DFT results

## Li2RuSi3 (P63/mmc), spin-orbit: if heavy
linear response in r2SCAN results
electron-phonon coupling strength: 1.33

## Sc2AsSe (P6_3/mmc)
linear response in r2SCAN results
electron-phonon coupling strength: 0.28

## CaPd5 (P6/mmm)
linear response in r2SCAN results
electron-phonon coupling strength: 0.44

## Ta2B2C (R-3m)
linear response in r2SCAN results
electron-phonon coupling strength: 0.68